Q: What does r²SCAN+rVV10 give for cubic Rb3Bi?
A: The magnetic moment per formula unit is 0.00 μB.

Q: What does HSEsol give for monoclinic CdInAlSiP4 [Pc, #7]?
A: The magnetic moment per formula unit is 0.00 μB.